Computed values

## CoCu3Sn6 (space group P21/c, monoclinic)
DFT-r2SCAN results
unit-cell volume: 398.2 Å³
number of formula units Z: 2

## Ca6Mg5Al (space group Immm, orthorhombic)
DFT-r2SCAN results
cell volume V: 724.0 Å³
number of atoms in the cell: 24

## SrMg2Sn2 (space group I4/mmm, tetragonal)
DFT-r2SCAN results
volume of the conventional unit cell: 281.6 Å³
number of formula units Z: 2

## VCrP (space group P-31m)
DFT-PBEsol results
unit cell volume: 246.1 Å³
number of formula units Z: 6

## MnGaGe (space group I4/mmm, tetragonal)
DFT-r2SCAN results
remark: doubtful
unit-cell volume (Z = 4): 189.3 Å³

## LiLu2NbO6 (space group Pmn21)
DFT-HSE06 results
volume of the unit cell (Z = 2): 256.2 Å³

## Ag2Ga2TeS3 (space group C2, monoclinic)
r²SCAN+rVV10 results
conventional cell volume (16 atoms): 371.2 Å³

## SnSi2O6 (space group C222)
SevenNet-l3i5 (machine-learned potential) results
conventional cell volume: 297.9 Å³
number of atoms in the cell: 18

## Sb4Se3Te3 (space group Pm)
PBE+D3(BJ) results
conventional cell volume: 288.9 Å³
number of formula units Z: 1

## CsSn2Cl5 (space group I4/mcm, tetragonal)
r²SCAN+rVV10 results
unit-cell volume (32 atoms): 961.0 Å³

## TaNb2Ru (space group P4/mmm)
DFT-r2SCAN results
conventional cell volume (4 atoms): 67.44 Å³

## CaYPt4In2 (space group P-6m2, hexagonal)
N12 results
unit cell volume (Z = 1): 159.7 Å³
volume per atom: 19.96 Å³

## TlCuAmSe3 (space group Cmcm, orthorhombic)
r²SCAN+rVV10 results
cell volume: 614.2 Å³
number of atoms in the cell: 24

## Cd4Te2SSe (space group Cm)
PBEsol+D3(BJ) results
volume of the conventional unit cell: 473.4 Å³
number of formula units Z: 2

## CaBO3 (space group P1, triclinic)
DFT-PBEsol results
unit-cell volume: 117.8 Å³
number of formula units Z: 2

## Zr2Mo3Ir (space group R-3m, rhombohedral)
optB88-vdW results
cell volume (hexagonal axes, 18 atoms): 325.2 Å³